Calculated properties

With an optimally tuned hybrid (PBE-based), we obtain for AgZn2GaSe4 (No. 121) a tuned fraction of short-range exact exchange of 32.8 % and a quadratic spread of the Wannier function used to tune the functional of 2.39 Å².
With an optimally tuned hybrid (PBE-based), we obtain for BaWS4 (No. 142) a tuned fraction of short-range exact exchange of 26.9 % and a quadratic spread of the Wannier function used to tune the functional of 2.26 Å².